Calculated properties

| compound | symmetry | theory | remark | result |
|---|---|---|---|---|
| CoCuAl2 | Cmme | PBE | - | cell volume 200.1 Å³; number of atoms in the cell 16; volume per atom 12.51 Å³ |
| GaAl2As3 | Cmc21 | PET-MAD-S 1.6 (machine-learned potential) | - | cell volume 549.9 Å³; number of atoms in the cell 24 |
| Li6CS | P-6m2 | PET-OMat-S (machine-learned potential) | - | cell volume 98.35 Å³; number of formula units Z 1 |
| Ge8SiC7 | P3m1 | rev-vdW-DF2 | - | cell volume (16 atoms) 220.4 Å³ |
| Cs3Au3As2 | Cmce | r²SCAN | - | cell volume (32 atoms) 1132 Å³ |
| scandium indium aluminum nitride (ScInAlN3) | I4mm | PBE | - | cell volume 134.6 Å³; number of atoms in the cell 12 |
| CuGePS | Pca21 | HSE06 | - | cell volume (Z = 4) 303.7 Å³ |
| calcium platinum arsenide (Ca3Pt8As) | R3m | r²SCAN | - | cell volume (hexagonal axes, 36 atoms) 679.3 Å³; volume per atom 18.87 Å³ |
| AlInGaBAs4 | Pm | r2SCAN+rVV10 | - | cell volume 171.4 Å³; number of formula units Z 1 |
| CaY2Te3 | P-3m1 | PBEsol | - | cell volume (Z = 1) 173.7 Å³; volume per atom 28.96 Å³ |
| PdAu3Cu4Sn4 | I4mm | r²SCAN | - | cell volume (Z = 2) 426.7 Å³ |
| Li | R-3m | WC | - | cell volume (hexagonal axes, 3 atoms) 60.25 Å³; volume per atom 20.08 Å³ |
| NiAl2GeO6 | R3 | r2SCAN+U | - | cell volume (hexagonal axes, Z = 3) 270.6 Å³ |
| nickel telluride (NiTe5) | P2/m | HISS | - | cell volume (Z = 1) 169.5 Å³ |
| Cr8BC3 | P422 | PBEsol | - | cell volume (Z = 1) 105.6 Å³; volume per atom 8.797 Å³ |
| yttrium thorium selenide (YThSe4) | P4mm | optB86b-vdW | - | cell volume (Z = 1) 144.1 Å³ |
| Hf2OSe | R3m | PBEsol | - | cell volume (hexagonal axes) 180.3 Å³; number of atoms in the cell 12; volume per atom 15.02 Å³ |
| SeS2 | C2 | r2SCAN+rVV10 | - | cell volume (Z = 2) 152.2 Å³ |
| intermetallic Ni3Ag6In2 | C2/m | PBEsol | - | cell volume (Z = 2) 341.2 Å³; volume per atom 15.51 Å³ |
| CuAlSTe | I2_12_12_1 | OFR2 | - | cell volume 355.6 Å³; number of atoms in the cell 16; volume per atom 22.22 Å³ |
| cobalt iron oxide (Co2FeO4) | Imma | r2SCAN+U | - | cell volume (28 atoms) 283.4 Å³; volume per atom 10.12 Å³ |
| CaVSi4O10 | P4/ncc | r2SCAN+U | - | cell volume (Z = 4) 836.5 Å³ |
| K3Na2Se4I | R-3m | r2SCAN+rVV10 | - | cell volume (hexagonal axes) 970.2 Å³; number of formula units Z 3; volume per atom 32.34 Å³ |
| intermetallic MnCo3PbGa3 | R3 | PET-OMat-S (machine-learned potential) | doubtful: it relaxed to a cell whose proportions differ from the given one's by over 8% | cell volume (hexagonal axes, 24 atoms) 353.9 Å³; volume per atom 14.75 Å³ |